Calculated properties

## orthorhombic Ca2Cu3O5 (Cmmm, No. 65)
r2SCAN meta-GGA results
vibrational entropy (50 K): 11 J/(mol K)
vibrational entropy (100 K): 52 J/(mol K)
vibrational entropy (200 K): 144 J/(mol K)
vibrational entropy (298 K): 220 J/(mol K)
vibrational entropy (600 K): 377 J/(mol K)
vibrational entropy (1000 K): 500 J/(mol K)

## rhombohedral Au2BiSb (R-3m, No. 166)
r2SCAN+rVV10 results
energy above hull: 31 meV/atom
cohesive energy: 3.24 eV/atom
states at Fermi level: 0.43 per eV per atom
unenhanced Sommerfeld coefficient: 4.08 mJ/(mol K²)
density: 12.6 g/cm³
formation energy with spin-orbit coupling: 0.027 eV/atom

## HfZrGa2 (I41md)
r2SCAN meta-GGA results
energy above hull: 0.0 meV/atom
cohesive energy: 5.10 eV/atom
states at Fermi level: 0.43 per eV per atom
unenhanced Sommerfeld coefficient: 4.04 mJ/(mol K²)
density: 9.03 g/cm³
formation energy with spin-orbit coupling: -0.664 eV/atom

## cubic Hf3Ni3As4 (I-43d, No. 220)
r2SCAN meta-GGA results
vibrational entropy (50 K): 31 J/(mol K)
vibrational entropy (100 K): 106 J/(mol K)
vibrational entropy (200 K): 237 J/(mol K)
vibrational entropy (298 K): 327 J/(mol K)
vibrational entropy (600 K): 496 J/(mol K)
vibrational entropy (1000 K): 622 J/(mol K)

## orthorhombic FeIr3 (Fmmm, No. 69)
PBEsol+DMFT results
electronic heat capacity coefficient γ: 22.368 mJ/(mol K²)

## a-Ge49Sb7Se22Te22
r2SCAN+rVV10 results
remark: a learned potential made the glass
vibrational entropy at 300 K: 5.08 k_B per atom
zero-point energy: 24.3 meV/atom

## tetragonal La4PTe3 (I4/mmm, No. 139)
r2SCAN+rVV10 results
energy above hull: 50 meV/atom
cohesive energy: 5.33 eV/atom
states at Fermi level: 0.50 per eV per atom
unenhanced Sommerfeld coefficient: 9.36 mJ/(mol K²)
density: 6.23 g/cm³
formation energy with spin-orbit coupling: -1.827 eV/atom

## hexagonal ScZn3 (P6_3/mmc, No. 194)
r2SCAN meta-GGA results
energy above hull: 30 meV/atom
cohesive energy: 2.44 eV/atom
states at Fermi level: 0.41 per eV per atom
unenhanced Sommerfeld coefficient: 3.92 mJ/(mol K²)
density: 6.23 g/cm³